Q: What does r2SCAN+U give for monoclinic RbNp2F8 (C2/m, no. 12)?
A: The hull distance is 10 meV atom⁻¹ and the ρ is 6.78 g/cm3.

Task: estimate the r2SCAN result for Ti4Mn (I4/m) (remark: metallic, and in good metals electrons carry most of the heat).
Answer: ratio of bulk modulus to shear modulus 2.82, longitudinal sound velocity vL 6.06 km/s, shear-wave speed cs 2.98 km/s, average speed of sound 3.34 km/s, ΘD 398 K and lower limit of lattice thermal conductivity 1.1 W/(m·K)